{"compound": "Fe2Mn3Pt2Ni", "space_group": "#38", "method": "GGA-PBEsol", "volume of the conventional unit cell (16 atoms) [Å³]": 195.6, "volume per atom [Å³]": 12.23}
{"compound": "Fe3Ir5", "space_group": "#65", "method": "r²SCAN", "unit cell volume (16 atoms) [Å³]": 217.3}